crystal & symmetry & functional & result \\
\hline
Pa2ZrN3 & P-3m1 & DFT-r2SCAN & unit cell volume 84.18 Å³; number of formula units Z 1 \\
ThCoAl & C2/m, No. 12 & DFT-PBEsol & volume of the unit cell (Z = 4) 228.0 Å³ \\
Ga5P2As2Sb & R3m & HISS & cell volume V (hexagonal axes) 675.8 Å³; number of atoms in the cell 30 \\
Sn & P63/mmc & PET-MAD-S 1.6 (machine-learned potential) & unit-cell volume (8 atoms) 284.6 Å³ \\
Ta$_{2}$NbSi$_{6}$ & C222, No. 21 & DFT-r2SCAN & unit cell volume 260.4 Å³; number of atoms in the cell 18 \\
Eu$_{2}$YTaO$_{7}$ & Cmcm, No. 63 & DFT-r2SCAN & unit cell volume 598.4 Å³; number of atoms in the cell 44 \\
tetragonal NaCs$_2$SbCl$_6$ & P4/mmm & DFT-PBEsol & volume of the conventional unit cell 307.2 Å³; number of formula units Z 1 \\
PdAu$_{3}$ & Fmmm, No. 69 & PET-MAD-S 1.6 (machine-learned potential) & conventional cell volume (16 atoms) 273.2 Å³ \\
SrMgSb & I4/mmm & DFT-r2SCAN & cell volume V (Z = 4) 356.6 Å³ \\
Mg$_{3}$Rh$_{3}$In & R-3m, No. 166 & r2SCAN+SOC & volume of the conventional unit cell (hexagonal axes) 360.0 Å³; number of formula units Z 3 \\
SnTi$_{2}$O$_{6}$ & C2, No. 5 & SevenNet-0 (machine-learned potential) & unit cell volume (Z = 2) 353.4 Å³ \\
PtTi & C2/m, No. 12 & PET-OMAD-S (machine-learned potential) & cell volume V 122.1 Å³; number of atoms in the cell 8 \\
KCuS & Cmcm, No. 63 & AM05 & unit-cell volume (12 atoms) 377.1 Å³ \\
NbVC$_{2}$ & R-3m, No. 166 & DFT-r2SCAN & cell volume V (hexagonal axes, Z = 3) 121.3 Å³ \\
Y4NO3 & Pm-3m & DFT-HSE06 & unit cell volume 110.5 Å³; number of formula units Z 1; volume per atom 13.82 Å³ \\
Cu2TiCl6 & R3 & r2SCAN+D3(BJ) & unit cell volume (hexagonal axes) 582.4 Å³; number of atoms in the cell 27 \\
Sc3As2S & P-3m1 & mBEEF & unit cell volume 118.8 Å³; number of atoms in the cell 6; volume per atom 19.80 Å³ \\
MgMoPt6 & P4/mmm & SOGGA & unit cell volume 118.5 Å³; number of formula units Z 1 \\
CoFe & Pm-3m & DFT-PBEsol & cell volume V (2 atoms) 21.88 Å³; volume per atom 10.94 Å³ \\
Sc$_{3}$ZrN$_{4}$ & Cmmm, No. 65 & DFT-HSE06 & conventional cell volume (Z = 2) 182.7 Å³ \\
Rb$_{2}$PdCr$_{2}$Te$_{4}$ & Pm, No. 6 & r2SCAN+rVV10 & unit-cell volume (Z = 1) 260.1 Å³ \\
YNiFeO$_{4}$ & P-1, No. 2 & PBE+U & unit cell volume 177.7 Å³; number of formula units Z 2; volume per atom 12.69 Å³ \\
MgPbSSe & C2/m & DFT-HSE06 & cell volume 372.6 Å³; number of formula units Z 4 \\
BaCoO$_{3}$ & Pm-3m, No. 221 & DFT-r2SCAN & unit cell volume 60.20 Å³; number of atoms in the cell 5; volume per atom 12.04 Å³ \\
Al2GeTe & I-42d & DFT-HSE06 & cell volume V (Z = 4) 428.4 Å³; volume per atom 26.77 Å³ \\
LaMg$_{4}$Cu & P-62m, No. 189 & DFT-r2SCAN & unit-cell volume (18 atoms) 418.7 Å³ \\
LaB2O4Cl & P-1 & r2SCAN+rVV10 & volume of the conventional unit cell (16 atoms) 213.6 Å³ \\
Ga$_{3}$Al$_{2}$BAsSb$_{5}$ & Cm, No. 8 & DFT (LDA) & cell volume (Z = 2) 601.8 Å³ \\
BaY2Bi4Te2 & P4mm & rev-vdW-DF2 & unit cell volume 297.4 Å³; number of formula units Z 1 \\
hcp Li & P6$_{3}$/mmc, No. 194 & r2SCAN+D3(BJ) & unit cell volume 40.37 Å³; number of atoms in the cell 2; volume per atom 20.19 Å³ \\
L11 NiCu & R-3m, No. 166 & DFT-PBEsol & volume of the unit cell (hexagonal axes, Z = 3) 64.62 Å³ \\
MnPd$_{2}$Te$_{2}$ & Ibam, No. 72 & DFT-r2SCAN & unit-cell volume 414.6 Å³; number of atoms in the cell 20; volume per atom 20.73 Å³ \\